DFT results

With r2SCAN+U+rVV10, we obtain for CoK3Br5 [I4/mcm] an average volume per atom of 31 Å³ per atom.
With r²SCAN, we obtain for Ni5La2C3 [P4/mbm] a Vzz(La) of 7.16 ×10²¹ V/m², an EFG asymmetry parameter η at the La site of 0.73, a La quadrupolar coupling magnitude of 35.7 MHz and a position of the highest-frequency peak in the lanthanum NQR spectrum of 7.21 MHz.
With r2SCAN+SOC, we obtain for β-Li2SO4 [P21/c] a valence-band spin splitting of 0.00 meV, a k-linear spin-splitting coefficient of the valence band of 0.00 eV Å, a conduction-band spin splitting Δc of 0.00 meV and a conduction-band spin-splitting coefficient α of 0.00 eV Å.
With PET-OMat-S (machine-learned potential), we obtain for Ag3Ge [P63/mmc] an E_f of 0.1 eV per atom.
With r2SCAN+rVV10 with HSE06 band edges, we obtain for Pnma GdScO3(110) on P63mc ZnO(10-10) (remark: 4f levels left out) a valence-band edge of GdScO3 above that of ZnO of -1.02 eV and a conduction-band edge of GdScO3 above that of ZnO of 2.74 eV.
With r2SCAN+U, we obtain for FeP2O6 [C2/c] a ρ of 3.24 g/cc.
Calculations on a zirconium dopant on an actinium site (ZrAc) in ScAcO3 [Imma] (substituted fraction x = 1/8) with r²SCAN (remark: doubtful: differences from other cells or methods may come from unequal k-meshes, smearings or other settings) yield a highest spin magnetic moment among all atomic sites of 0.466 Bohr magnetons.
With r2SCAN with hybrid band edges, we obtain for a-Pr0.5Zr0.5O1.07N0.46/4H-SiC (remark: a learned potential made the glass; this method failed a lab check: barrier for electrons; 4f levels left out) a ΔEc (barrier for electrons) of -0.101 eV.
Calculations on Al5Fe6V [C2/m] with r²SCAN yield an avg. Bader vol. (V) of 10.1 Å3, an avg. Bader vol. (Fe) of 17.2 Å3 and an avg. Bader vol. (Al) of 6.6 Å3.
Calculations on RbPdF3 [Pm-3m] (at 300 K) with r²SCAN yield a size of cubic forces relative to harmonic forces in per cent for classical thermal motion of 26, a four-phonon share of heat-carrying phonon scattering in per cent of 25 and a coherence contribution to lattice thermal conductivity in percent of 15.
With HSE, we obtain for C10H13NOS [P-1] a calculated energy gap of 3.9 eV.
Calculations on Sn4Au3MgBa2 [P-4m2] with r²SCAN yield a free-carrier plasma energy without interband screening of 4.25 eV, a minimum unscreened plasma energy over polarizations of 3.00 eV, an energy of the lowest plasmon mode of 11.32 eV, a solar energy absorption of an opaque layer of 44 %, a visible light transmission (VLT) through a 10 nm film of 31 % and a width of the hyperbolic frequency range of 0.00 eV.
Calculations on YMgAuZn [F-43m] with r²SCAN yield a free-carrier plasma energy without interband screening of 5.40 eV, an energy of the lowest plasmon mode of 12.79 eV, a Q_LSP (−ε′/ε″) at 633 nm of 0.50, a solar energy absorption of an opaque layer of 38 %, a visible light transmission (VLT) through a 10 nm film of 40 % and an avg. Im ε_inter for λ from 800 to 2500 nm of 33.
With r²SCAN, we obtain for OsBiBaO6 [P312] a Curie temp. of 219 K, a mean-field ordering temperature of 327 K, a ΘCW of 327 K and a magnon bandwidth W of 259 meV.
Calculations on GdKTe2 [R-3m] (uniaxial strain ε = +0.8% along [0001]) with r²SCAN yield a lowest zone-center optical phonon frequency (negative if imaginary) of 86.16 cm-1.
With r2SCAN+rVV10, we obtain for C2H8N6NiS2 [P21/c] a Vzz(Ni) of -15.9 ×10²¹ V/m², an EFG asymmetry parameter η at the Ni site of 0.42, a Ni quadrupolar coupling magnitude of 62.4 MHz, a position of the highest-frequency peak in the nickel NQR spectrum of 32.1 MHz, a Vzz(C) of 2.29 ×10²¹ V/m² and an EFG asymmetry parameter η at the C site of 0.63.
Calculations on MnTa2 [I4/mcm] with r²SCAN yield a bulk elastic modulus of 189 GPa.
Calculations on BiGaNi2Zr2 [I-42d] (T = 600 K) with r²SCAN yield a κL of 4.1 W/mK, a phonon thermal conductivity of the isotopically pure crystal of 4.1 W/mK, a lattice thermal conductivity of a polycrystal with 100 nm grains of 3.0 W/mK, a phonon thermal diffusivity of 1.9 mm²/s, a CV of 2.19 MJ/(m³ K) and a heat-capacity-weighted mean anharmonic linewidth relative to frequency (%) of 1.3.
With r²SCAN, we obtain for NbCrFe [Amm2] a Nb 4d PDOS per atom integrated over occupied states of 4.3, an occupied Nb 4d band centre relative to EF of -2.23 eV, a Cr 3d PDOS per atom integrated over occupied states of 5.2, an occupied Cr 3d band centre relative to EF of -1.98 eV, a Fe 3d PDOS per atom integrated over occupied states of 6.7 and an occupied Fe 3d band centre relative to EF of -2.75 eV.
Calculations on AlNaFr2F6 [R-3m] with r²SCAN yield an Al 3p PDOS per atom integrated over occupied states of 0.5, an Al 3p-band center vs. VBM (occupied states) of -2.80 eV, a F 2p PDOS per atom integrated over occupied states of 5.8 and a F 2p-band center vs. VBM (occupied states) of -1.24 eV.
Calculations on InPt4 [I4/m] with r²SCAN yield a Vzz(In) of 0.61 ×10²¹ V/m², an EFG asymmetry parameter η at the In site of 0.00, an In quadrupolar coupling magnitude of 11.4 MHz and a position of the highest-frequency peak in the indium NQR spectrum of 1.90 MHz.
With r²SCAN, we obtain for Ta2C [Pbcn] an E_f of -0.6 eV per atom. Measurements on Ta2C (P-3m1) find a formation enthalpy of -48.5 kcal/mol (298 K).
With PET-OMat-S (machine-learned potential), we obtain for ZnCuAgY3Al3 [P-6] a lowest zone-center optical phonon frequency (negative if imaginary) of 96.59 cm-1.
With PET-OMat-S (machine-learned potential), we obtain for PtNi3Pd8 [P1] (uniaxial strain ε = +0.8% along [100]) an energy difference ΔE with respect to the unstrained lattice of 0.175 meV atom⁻¹ and a longitudinal stress in uniaxial tension (+) or compression (−) of 0.457 GPa.
Calculations on V2U2O11 [P21/c] with r²SCAN yield an E_f of -2.9 eV per atom.
Calculations on BiAuTi6 [Pm-3] with r²SCAN yield a Vzz(Ti) of -2.58 ×10²¹ V/m², an EFG asymmetry parameter η at the Ti site of 0.32, a Ti quadrupolar coupling magnitude of 15.4 MHz and a position of the highest-frequency peak in the titanium NQR spectrum of 3.27 MHz.
With r2SCAN+U, we obtain for a neutral Ni vacancy in Cu3NiO(PO4)2 [P21/c] (Ni-rich) a Δμ_tot of 2 Bohr magnetons.
With r2SCAN+rVV10, we obtain for Cd5GeBr12 [C2/m] a Br 4p-band center vs. VBM (occupied states) of -2.20 eV.
With HSE06+D3, we obtain for ordered MoS1.5Se0.5 [Pmc21] a calculated smallest direct gap of 2.002 eV.
Calculations on Gd2TiO5 [Pnma] with r²SCAN (remark: without LO-TO splitting) yield a highest-frequency Γ mode without LO–TO splitting of 797 cm-1.
Calculations on RhGe4 [P3121] with r²SCAN yield an imaginary dielectric function ε2 (interband only) at 3 eV of 26 and an imaginary dielectric function ε2 (interband only) at 5 eV of 12.
With r²SCAN, we obtain for Sc2Se3 [C2/m] an effective mass of holes along c* of 0.51 m_0, a hole effective mass along the a axis of 0.58 m_0 and a mh* along b of 0.62 m_0.